Computed values

MgCr2O4 [Fd-3m]; revPBE; cell volume (56 atoms) 603.1 Å³
Pd6Au2Mg3Cd [I4mm]; DFT-r2SCAN; cell volume (24 atoms) 386.6 Å³
Ba-Mg-Ca compound Ba2MgCa [No. 44]; SOGGA; cell volume (Z = 2) 320.5 Å³
CsInTe (cesium indium telluride) [No. 63]; PET-OMat-S (machine-learned potential); cell volume 534.0 Å³; number of atoms in the cell 12
MnInZrF7 [Cmcm]; r²SCAN+U; cell volume (Z = 4) 606.0 Å³; volume per atom 15.15 Å³
wurtzite InN [P63mc]; DFT-PBE; cell volume 63.95 Å³; number of formula units Z 2; volume per atom 15.99 Å³
A15 Mo3Al [Pm-3n]; AM05; cell volume 118.7 Å³; number of atoms in the cell 8; volume per atom 14.84 Å³
metaboric acid (HBO2) [No. 9]; DFT-r2SCAN; cell volume 110.4 Å³; number of formula units Z 4; volume per atom 6.900 Å³
SnGeSeTe [No. 123]; DFT-r2SCAN; cell volume 108.4 Å³; number of atoms in the cell 4
spinel cadmium chromium selenide; B3LYP; cell volume 1322 Å³; number of formula units Z 8; volume per atom 23.60 Å³
Zn4Hg3Se3Te4 [No. 160]; SG4; cell volume (hexagonal axes, 42 atoms) 1184 Å³
sodium bismuth sulfide (NaBiS2) [No. 123]; PET-OMat-S (machine-learned potential); cell volume 93.35 Å³; number of formula units Z 1
TiVSi (titanium vanadium silicide) [No. 129]; optB88-vdW; cell volume 87.65 Å³; number of formula units Z 2
Hf-Pd-Ag compound Hf2PdAg3 [No. 99]; DFT-r2SCAN; cell volume (6 atoms) 107.8 Å³
AlGaPSb [Pmc21]; TM; cell volume 192.4 Å³; number of formula units Z 2
Ba2TiSnO6 (barium titanium tin oxide) [No. 38]; DFT-HSE06; cell volume (20 atoms) 270.7 Å³; volume per atom 13.53 Å³
Zr3Pt2Si4 (zirconium platinum silicide) [No. 12]; PET-OMat-S (machine-learned potential); cell volume 303.7 Å³; number of atoms in the cell 18
LiVF3 [R3c]; r²SCAN+U; cell volume (hexagonal axes, 30 atoms) 326.4 Å³; volume per atom 10.88 Å³
parascandolaite (potassium magnesium fluoride); DFT-PBEsol; cell volume (5 atoms) 63.82 Å³; volume per atom 12.76 Å³
Al2HfN3 [P63/mmc]; DFT-r2SCAN; cell volume 266.9 Å³; number of formula units Z 4
PdNiSi2 [Pmm2]; DFT-PBE; cell volume (Z = 3) 157.8 Å³; volume per atom 13.15 Å³
KAgSrCl4 (potassium silver strontium chloride) [No. 11]; r²SCAN+rVV10; cell volume 387.0 Å³; number of atoms in the cell 14
CdZnTe2 (cadmium zinc telluride) [No. 156]; DFT-PBEsol; cell volume 124.2 Å³; number of formula units Z 1; volume per atom 31.05 Å³
potassium oxide (K2O) [No. 62]; r²SCAN+rVV10; cell volume 230.9 Å³; number of atoms in the cell 12; volume per atom 19.24 Å³
TaMoN (tantalum molybdenum nitride) [No. 129]; WC; cell volume (6 atoms) 73.50 Å³
V-W-Mo compound V6WMo2 [No. 69]; DFT-r2SCAN; cell volume (36 atoms) 506.5 Å³
Ce-Sn compound CeSn3 [No. 221]; BEEF-vdW; cell volume (4 atoms) 108.9 Å³
LiHf2Mn3P3 (lithium hafnium manganese phosphide) [No. 38]; DFT-PBEsol; cell volume (18 atoms) 237.2 Å³
CaYCu4Si4 (calcium yttrium copper silicide) [No. 123]; DFT-PBEsol; cell volume (Z = 1) 154.6 Å³
Mn-Fe-Ni compound Mn2FeNi9 [No. 123]; DFT-r2SCAN; cell volume (Z = 1) 132.6 Å³; volume per atom 11.05 Å³
cubic sodium bismuthide; DFT-PBE; cell volume 455.2 Å³; number of atoms in the cell 16
rhombohedral antimony selenide; r²SCAN+rVV10; cell volume (hexagonal axes) 407.7 Å³; number of atoms in the cell 15